Computed values

- cubic O1 Y3 Zr1 (Pm-3m, #221): HSE (remark: doubtful: it includes the strain energy of another functional's geometry) formation enthalpy -1.05 eV/atom
- monoclinic Ag1 Al1 La1 (C2/m, #12): r²SCAN mean Bader atomic volume of lanthanum 24.2 Å3, mean Bader atomic volume of silver 27.4 Å3, mean Bader atomic volume of aluminum 21.5 Å3
- Y5OSe4 (I4/m): MACE-MPA-0 (machine-learned potential) (remark: without LO-TO splitting) highest Γ-point phonon frequency 196 cm⁻¹
- MnAg3 (Cmmm): phonons alone in PBEsol, with the spins held in order, at 300 K resistivity due to electron-phonon scattering at 300 K 12.73 μΩ-cm, phonon-limited electron mean free path at 300 K 12.3 nm
- Sr2Au4InGa3 (P-4m2): r²SCAN incompressibility 75 GPa
- tetragonal Br1 Cl1 Fr1 (I4/mmm, #139): r²SCAN+rVV10 mean Bader atomic volume of francium 43.1 Å3, mean Bader atomic volume of bromine 38.3 Å3, mean Bader atomic volume of chlorine 35.0 Å3
- P6/mmm CoSn(0001) on I-42d CuPN2(100): r²SCAN+rVV10 (remark: this method failed a lab check: work of separation) work per unit area to separate the interface into two free surfaces 2.77 J/m²
- orthorhombic Mn2 Pd8 Te1 (Immm, #71): r²SCAN volume 16.2 Å³ per atom
- orthorhombic Cr1 O5 P1 (Ama2, #40): r²SCAN+U maximum magnetic moment on an individual atom 0.80 μB, volume magnetization μ0M 0.00 T, E(lowest non-FM order) − E(FM) -11 meV per magnetic atom
- AgAuHg (P3m1): r²SCAN+rVV10 formation enthalpy 0.02 eV/atom
- orthorhombic Hf1 O8 Si1 Ti2 (Cmm2, #35): LDA electron effective mass 1.28 m₀
- monoclinic Cd2 Mg1 Te3 (C2, #5), strained +3% in shear between [100] and [010]: HISS+SOC computed Eg 1.69 eV
- Sc2MgPd4Ga (R-3m): r²SCAN real permittivity ε′ at 633 nm -2.9, imaginary dielectric function ε2(633 nm) 5.7
- Zr2As (P-62m), on the lattice of Ti2As: r²SCAN average distance from each atom to its closest neighbor 2.593 angstrom, Zr-site bond distance averaged over the first neighbor shell 2.855 angstrom
- tetragonal Ga4 Pd3 Rh1 Sr2 (P-4m2, #115): r²SCAN CIE L* 85, a* coordinate in CIELAB color space -1, CIELAB b* 10, colour coordinate C* (CIELAB) 10
- orthorhombic Al1 As1 Ga3 Sb3 (Pmm2, #25), (100) biaxial strain, ε = +1.2%: r²SCAN longest Ga bond length in the first coordination shell 2.698 angstrom, ε⊥ (normal to the (100) plane) -0.593 %
- tetragonal Ca1 F8 Sr1 Zn2(101) surface (I-4, #82), F-terminated, with Zn, F, F and SrF beneath and, on the other side, F-terminated, with Zn beneath: r²SCAN surface energy γ̄ (mean of top and bottom surfaces) 0.64 J/m², E − E_VBM of occupied surface states 0.68 eV, mean tensile surface stress averaged over in-plane directions 0.8 N/m
- tetragonal Ag1 Cu1 In2 Se4 (I-4, #82): r²SCAN+D3(BJ)-ATM+SOC volume 25.9 Å³ per atom
- orthorhombic Cu6 Ga6 Sc1 (Immm, #71): r²SCAN scandium 3d density of states at the Fermi energy per eV per scandium atom 0.66, copper 3d density of states at the Fermi energy per eV per copper atom 0.078, gallium 4s density of states at the Fermi energy per eV per gallium atom 0.047, gallium 4p density of states at the Fermi energy per eV per gallium atom 0.22
- LiZnCdGaSe4 (I-4), +0.75% biaxial strain in the (110) plane: r²SCAN volume 24.7 Å³ per atom
- SrSiO3 (Pm-3m): r²SCAN proportion of the positive part of the thermal expansion coefficient α at 300 K cancelled by phonons with Grüneisen parameter γ < 0, from the r2SCAN functional 0.00 %, mean linear thermal expansion coefficient at 300 K within the full quasi-harmonic approximation (r2SCAN) 11.1 ×10⁻⁶ K⁻¹, (∂P/∂T)_V (high-T limit, r2SCAN) 9.28 MPa/K
- tetragonal Ge3 Ru4 V1 (I4/mmm, #139): PET-OMat-S (machine-learned potential) incompressibility 213 GPa
- hexagonal La(0001) on D03 LaMg3(100): r²SCAN+rVV10 work per unit area to separate the interface into two free surfaces 1.62 J/m², shortest distance across the interface 3.24 angstrom, work function difference (La minus LaMg3) 0.00 eV
- ZrTiNb2O6N2 (P-1): r²SCAN crystal density 5.72 g/cm3, energy above the convex hull of competing phases 22 meV per atom, crystal binding energy relative to isolated atoms 6.89 eV/atom